First-principles data

Crystal  Symmetry  Method  Result
La3AgO6  P2/m  vdW-DF2  unit cell volume 169.0 Å³; number of formula units Z 1; volume per atom 16.90 Å³
NbSe2Cl2  P-1  r²SCAN+rVV10  unit cell volume 237.8 Å³; number of atoms in the cell 10